Simulation summary

monoclinic Co$_{2}$NbTe$_{3}$ (P2$_{1}$/m) / r²SCAN+rVV10 / max. atomic-sphere spin moment m$_{s}$: 1.64 μB
orthorhombic Ga$_{3}$SnV$_{12}$ (Pmmm) / r2SCAN meta-GGA / max. atomic-sphere spin moment m$_{s}$: 1.12 μB
triclinic As$_{2}$Cu$_{5}$O$_{12}$ (P-1) / r2SCAN meta-GGA / max. atomic-sphere spin moment m$_{s}$: 0.63 μB
triclinic F$_{19}$MgO$_{5}$V$_{6}$ (P1) / r²SCAN+U+rVV10 / max. atomic-sphere spin moment m$_{s}$: 0.73 μB
Y7Pd2Pt2 (Imm2) / r2SCAN meta-GGA / max. atomic-sphere spin moment m$_{s}$: 0.15 μB
orthorhombic FeZn$_{2}$Zr (Cmcm) / r2SCAN meta-GGA / max. atomic-sphere spin moment m$_{s}$: 2.68 μB
MgMn2Pd5 (I4/mmm) / r2SCAN meta-GGA / max. atomic-sphere spin moment m$_{s}$: 4.09 μB
Rb3OsO5 (Cmcm) / r2SCAN meta-GGA / max. atomic-sphere spin moment m$_{s}$: 0.34 μB
Ta3FeRu4 (Pmmm) / r2SCAN meta-GGA / max. atomic-sphere spin moment m$_{s}$: 3.20 μB
tetragonal Ba$_{7}$InO$_{2}$Sb$_{2}$ (I4/mmm) / r²SCAN+rVV10 / max. atomic-sphere spin moment m$_{s}$: 0.27 μB
orthorhombic CCr$_{2}$Mn (Cmcm) / r2SCAN meta-GGA / max. atomic-sphere spin moment m$_{s}$: 2.95 μB
monoclinic CoO$_{10}$P$_{2}$V$_{2}$ (P2$_{1}$/c) / r²SCAN+U / max. atomic-sphere spin moment m$_{s}$: 2.60 μB / altermagnetic stabilisation energy, min E$_{other}$ − min E$_{AM}$: -5.6 meV per magnetic atom